Simulation summary

r2SCAN run on BaLaB12 [P4/mmm] finished: elastic constant C11 = 452 GPa, elastic constant C12 = 25.0 GPa, elastic constant C13 = 24.3 GPa, elastic constant C33 = 447 GPa, elastic constant C44 = 109 GPa, elastic constant C66 = 109 GPa
r2SCAN run on FeTe₂ (iron ditelluride) [Pa3̄] finished: elastic constant C11 = 88.7 GPa, elastic constant C12 = 9.7 GPa, elastic constant C44 = 35.1 GPa
r2SCAN run on CsIO3 [R3m] finished: elastic constant C11 = 46.2 GPa, elastic constant C12 = 15.0 GPa, elastic constant C13 = 12.2 GPa, elastic constant C33 = 37.1 GPa, elastic constant C44 = 14.0 GPa, elastic constant C14 = -3.7 GPa
r2SCAN run on Nb2Rh5Al [Pbam] finished: elastic constant C11 = 415 GPa, elastic constant C12 = 137 GPa, elastic constant C13 = 185 GPa, elastic constant C22 = 408 GPa, elastic constant C23 = 199 GPa, elastic constant C33 = 357 GPa
r2SCAN run on AlAsTe [P2₁3] finished: elastic constant C11 = 105 GPa, elastic constant C12 = 49.4 GPa, elastic constant C44 = 56.2 GPa
r2SCAN run on Sc6Ga2Al [Immm] finished: elastic constant C44 = 44.7 GPa, elastic constant C55 = 62.1 GPa, elastic constant C66 = 63.6 GPa
r²SCAN+rVV10 run on K₄ZnP₂ [R3̄m] finished: elastic constant C11 = 35.0 GPa, elastic constant C12 = 12.0 GPa, elastic constant C13 = 8.6 GPa, elastic constant C33 = 47.7 GPa, elastic constant C44 = 4.9 GPa, elastic constant C14 = -0.5 GPa
r2SCAN run on Ba₅LaPd₄ [C2/m] finished: elastic constant C44 = 10.6 GPa, elastic constant C55 = 8.7 GPa, elastic constant C66 = 10.1 GPa, elastic constant C15 = 2.2 GPa, elastic constant C25 = -1.6 GPa, elastic constant C35 = -2.8 GPa
r2SCAN run on IrSiS [P2₁] finished: elastic constant C11 = 337 GPa, elastic constant C12 = 84.2 GPa, elastic constant C13 = 95.3 GPa, elastic constant C22 = 378 GPa, elastic constant C23 = 84.5 GPa, elastic constant C33 = 356 GPa
r²SCAN+rVV10 run on MoTeSe [P63mc] finished: elastic constant C11 = 155 GPa, elastic constant C12 = 37.4 GPa, elastic constant C13 = 12.2 GPa, elastic constant C33 = 48.8 GPa, elastic constant C44 = 17.5 GPa
r2SCAN run on Sr2NiPdGa4 [Amm2] finished: elastic constant C44 = 21.4 GPa, elastic constant C55 = 25.9 GPa, elastic constant C66 = 52.9 GPa
r²SCAN+rVV10 run on C₁₆H₁₆CdN₆O₈ [P1̄] finished: elastic constant C44 = 25.1 GPa, elastic constant C55 = 9.6 GPa, elastic constant C66 = 4.2 GPa, elastic constant C14 = 3.5 GPa, elastic constant C15 = -0.2 GPa, elastic constant C16 = 0.1 GPa
r2SCAN run on Dy₂MoO₆ (dysprosium oxymolybdate) [C2/c] finished: elastic constant C46 = 10.2 GPa
r²SCAN+U run on ZnFeSi₂O₆ [C2/c] finished: elastic constant C44 = 65.5 GPa, elastic constant C55 = 48.8 GPa, elastic constant C66 = 59.5 GPa, elastic constant C15 = 21.9 GPa, elastic constant C25 = 19.6 GPa, elastic constant C35 = 30.3 GPa
r²SCAN+rVV10 run on CsEuBr3 [Pnma] finished: elastic constant C11 = 30.4 GPa, elastic constant C12 = 13.5 GPa, elastic constant C13 = 17.9 GPa, elastic constant C22 = 38.4 GPa, elastic constant C23 = 15.5 GPa, elastic constant C33 = 21.0 GPa
r2SCAN run on Ca₅Sn₃O [I4/mcm] finished: elastic constant C11 = 77.5 GPa, elastic constant C12 = 18.5 GPa, elastic constant C13 = 22.5 GPa, elastic constant C33 = 55.3 GPa, elastic constant C44 = 26.2 GPa
r²SCAN+rVV10 run on Bi₆SnTe₁₀ [R3̄m] finished: elastic constant C11 = 71.6 GPa, elastic constant C12 = 18.8 GPa, elastic constant C13 = 19.8 GPa, elastic constant C33 = 34.7 GPa, elastic constant C44 = 22.1 GPa, elastic constant C14 = -11.4 GPa
r2SCAN run on CaMg₂Sn₂ [I4/mmm] finished: elastic constant C11 = 77.8 GPa, elastic constant C12 = 18.8 GPa, elastic constant C13 = 27.9 GPa, elastic constant C33 = 94.6 GPa, elastic constant C44 = 1.8 GPa, elastic constant C66 = 11.1 GPa
r²SCAN+rVV10 run on C₁₃H₉ClO₂ [P1̄] finished: elastic constant C45 = 0.9 GPa, elastic constant C46 = 1.1 GPa, elastic constant C56 = -0.3 GPa
r²SCAN+rVV10 run on Ti3Se2 [I4/mmm] finished: elastic constant C11 = 201 GPa, elastic constant C12 = 84.3 GPa, elastic constant C13 = 15.9 GPa, elastic constant C33 = 56.6 GPa, elastic constant C44 = 21.9 GPa, elastic constant C66 = 113 GPa
r²SCAN+rVV10 run on Ca₄Bi₂S [I4/mmm] finished: elastic constant C11 = 101 GPa, elastic constant C12 = 5.0 GPa, elastic constant C13 = 16.1 GPa, elastic constant C33 = 96.1 GPa, elastic constant C44 = 19.6 GPa, elastic constant C66 = 17.1 GPa
r2SCAN run on V₆GaSi [Pm3̄] finished: elastic constant C11 = 326 GPa, elastic constant C12 = 127 GPa, elastic constant C44 = 64.5 GPa
r²SCAN+rVV10 run on Zn₂SnTe₄ [P4̄2m] finished: elastic constant C11 = 53.7 GPa, elastic constant C12 = 25.3 GPa, elastic constant C13 = 30.6 GPa, elastic constant C33 = 55.3 GPa, elastic constant C44 = 29.8 GPa, elastic constant C66 = 25.9 GPa
r2SCAN run on ZrRhZn₂ [Pmmn] finished: elastic constant C44 = 80.7 GPa, elastic constant C55 = 38.8 GPa, elastic constant C66 = 57.7 GPa